At the DFT-r2SCAN level, interstitial N in SrAl5 (P6/mmm) shows a change of the cell's net moment with one N atom added of 0.00 μB.